DFT results

Nb3Ge (P42/n); DFT-r2SCAN; unit cell volume: 560.0 Å³; number of atoms in the cell: 32
TiP-type HfP (P6_3/mmc, #194); DFT-r2SCAN; unit cell volume: 143.7 Å³; number of formula units Z: 4; volume per atom: 17.96 Å³
KV2O13I3 (Ima2, #46); DFT-PBEsol; unit cell volume: 1105 Å³; number of formula units Z: 4
RhPtNiAl3 (Amm2); MACE-MPA-0 (machine-learned potential); unit cell volume: 161.5 Å³; number of atoms in the cell: 12; volume per atom: 13.46 Å³
ScB3N4 (Pm, #6); rev-vdW-DF2; unit cell volume (8 atoms): 65.46 Å³
AlZnCo2Ir2Ti2 (P-4m2, #115); r2SCAN+rVV10; unit cell volume (8 atoms): 105.9 Å³
Co3Mo3Ti2 (Amm2, #38); PET-OMat-S (machine-learned potential); unit cell volume (16 atoms): 223.0 Å³
Mg2GeSe4 (Pnma); B3LYP; unit cell volume (Z = 4): 702.5 Å³
Pd5CuTi2 (I4/mmm, #139); DFT-HSE06; unit cell volume (Z = 2): 234.6 Å³
CuIr2Mo (P4/mmm, #123); OFR2; unit cell volume: 55.19 Å³; number of formula units Z: 1
NpSr2Cs2O6 (C2/m, #12); r2SCAN+U; unit cell volume (Z = 2): 470.8 Å³
Pd (Fm-3m, #225); DFT-PBE; unit cell volume (4 atoms): 61.45 Å³
SF4 (P212121); PBE+D3(BJ); unit cell volume (20 atoms): 315.0 Å³
YRuZn4 (F-43m); DFT-r2SCAN; unit cell volume (24 atoms): 369.8 Å³; volume per atom: 15.41 Å³
Mg2GaO5B (C2/c, #15); DFT-r2SCAN; unit cell volume: 340.2 Å³; number of atoms in the cell: 36
ZnBeB (F-43m, #216); DFT-PBEsol; unit cell volume: 118.6 Å³; number of atoms in the cell: 12; volume per atom: 9.882 Å³
ordered In0.75Ga0.25P0.75Sb0.25 (Pmm2, #25); PET-OMAD-S (machine-learned potential); unit cell volume: 206.9 Å³; number of atoms in the cell: 8
B7P4Sb3 (R3m, #160); PET-OMAD-S (machine-learned potential); unit cell volume (hexagonal axes): 593.4 Å³; number of formula units Z: 3
Nb4VN6 (P-6c2); DFT-PBEsol; unit cell volume (22 atoms): 231.2 Å³
VNbLaSrO6 (Pc, #7); r2SCAN+U; unit cell volume (20 atoms): 256.0 Å³
Ti2WTaC4 (P3m1, #156); DFT-PBEsol; unit cell volume: 85.14 Å³; number of formula units Z: 1; volume per atom: 10.64 Å³
Tl2Hg4TmNa (Amm2, #38); DFT-r2SCAN; unit cell volume (16 atoms): 389.8 Å³; volume per atom: 24.36 Å³
CuSrGe (I4_1md, #109); DFT-HSE06; unit cell volume (12 atoms): 280.5 Å³; volume per atom: 23.38 Å³
AlAu2Hf (P6_3/mmc, #194); DFT-r2SCAN; unit cell volume (Z = 2): 145.6 Å³; volume per atom: 18.20 Å³